Crystal & Space group & Theory & Remark & Result \\
\hline
BaGaBi & P-3m1 & r²SCAN+rVV10 & - & unit cell volume 201.4 Å³; number of atoms in the cell 6 \\
HfK$_{2}$O$_{6}$Ru & Fm-3m & TM & doubtful & unit cell volume 508.1 Å³; number of atoms in the cell 40 \\
ZrGe$_2$SiO$_8$ & P3, #143 & rigid-ion Morse (force field) & - & unit cell volume (12 atoms) 262.4 Å³ \\
orthorhombic barium dichloride & Pnma, #62 & r²SCAN+rVV10 & - & unit cell volume 346.9 Å³; number of atoms in the cell 12 \\
AsBrZn$_{2}$ & R3m & LDA & - & unit cell volume (hexagonal axes) 282.0 Å³; number of formula units Z 3 \\
Ca2ZnAs2 & Cmc21 & HSE06 & - & unit cell volume 480.2 Å³; number of atoms in the cell 20 \\
La$_2$Ni$_5$Cu$_5$ & Amm2, #38 & SevenNet-0 (machine-learned potential) & - & unit cell volume (24 atoms) 357.4 Å³ \\
CuCoSnSe$_4$ & Imma, #74 & HSE06 & - & unit cell volume 585.3 Å³; number of formula units Z 4 \\
Al$_{4}$CoCu$_{2}$Ir & Cmm2 & PBEsol & - & unit cell volume 203.5 Å³; number of formula units Z 2; volume per atom 12.72 Å³ \\
Ni$_6$IrAl$_6$Si$_2$ & R3m, #160 & r2SCAN & - & unit cell volume (hexagonal axes, 45 atoms) 556.2 Å³ \\
Th$_2$TaVN$_6$ & P2$_1$/c, #14 & r2SCAN & - & unit cell volume 247.0 Å³; number of formula units Z 2 \\
Pb3C2Ge & P63mc & PBEsol & - & unit cell volume (12 atoms) 268.8 Å³; volume per atom 22.40 Å³ \\
MgAu14In & Amm2 & r2SCAN & - & unit cell volume (Z = 2) 569.9 Å³ \\
Ti$_3$RhCo$_2$ & P4/mmm, #123 & r2SCAN & doubtful & unit cell volume (6 atoms) 82.93 Å³ \\
AuAlS2 & I-42d & WC & - & unit cell volume (16 atoms) 329.9 Å³; volume per atom 20.62 Å³ \\
YNiAl & P-62m, #189 & rev-vdW-DF2 & - & unit cell volume 161.4 Å³; number of atoms in the cell 9; volume per atom 17.93 Å³ \\
LaHfF7 & P21 & r2SCAN & - & unit cell volume 311.0 Å³; number of atoms in the cell 18 \\
RhAg5Au3 & Imm2 & r2SCAN & - & unit cell volume 304.6 Å³; number of formula units Z 2 \\
Ta$_2$CrWN$_2$ & P4mm, #99 & HISS & - & unit cell volume 68.94 Å³; number of atoms in the cell 6; volume per atom 11.49 Å³ \\
LaY$_7$O$_{12}$ & C2/c, #15 & HSE06 & - & unit cell volume (80 atoms) 1218 Å³; volume per atom 15.23 Å³ \\
ordered Mg$_{0.5}$Hg$_{0.5}$Te & I-42d, #122 & r2SCAN & - & unit cell volume 553.6 Å³; number of atoms in the cell 16 \\
Rb2MgSnSe4 & I-4 & LDA & - & unit cell volume (16 atoms) 492.2 Å³ \\
V$_5$SiO$_{12}$ & P2/m, #10 & r²SCAN+U & - & unit cell volume (18 atoms) 170.1 Å³ \\
In$_2$Ga$_2$N$_3$Sb & Amm2, #38 & r2SCAN & - & unit cell volume (16 atoms) 279.6 Å³; volume per atom 17.47 Å³ \\